First-principles data

According to r²SCAN, a Ta₂Ni/Si (111) stack has an interface energy per unit area of 0.17 J m-2.
At the r²SCAN level, a RuGa/4H-SiC (0001) stack shows an interface energy per unit area of 1.51 J m-2.
According to r²SCAN, a Sb/SiGe (001) stack has an interface energy per unit area of 0.626 J m-2.
According to r²SCAN, a Pd₂B/6H-SiC (0001) stack has an interface energy per unit area of 1.27 J m-2.
At the r²SCAN level, a TiN/In₂AsP (110) stack shows an interface energy per unit area of 1.73 J m-2.
At the r²SCAN level, an YAs/GaN (000-1) stack shows an interface energy per unit area of 1.53 J m-2.
According to r²SCAN, a Pt₂Si/Si (001) stack, with segregated Ga has an interface energy per unit area of 0.60 J m-2.
At the r²SCAN level, a TaC/diamond (001) stack shows an interface energy per unit area of 5.15 J m-2.
At the r²SCAN level, an YAs/ZnTe (001) stack shows an interface energy per unit area of 0.259 J m-2.
According to r²SCAN, a Nb₂AlC/GaN (000-1) stack has an interface energy per unit area of -0.76 J m-2.
At the r²SCAN level, a Be/InAlP₂ (110) stack shows an interface energy per unit area of 1.57 J m-2.
According to r²SCAN, VPt2 on 4H-SiC(0001) has an interface energy per unit area of 1.11 J m-2.
At the r²SCAN level, a HfN/β-Ga₂O₃ (010) stack shows an interface energy per unit area of 0.20 J m-2.
According to r²SCAN, a Ti₃Ga/Si (110) stack has an interface energy per unit area of 0.05 J m-2.
According to r²SCAN, PdSb2 on AlGaAs2(001) has an interface energy per unit area of 1.01 J m-2.
According to r²SCAN, Pd2Ga on Si(110) has an interface energy per unit area of 0.25 J m-2.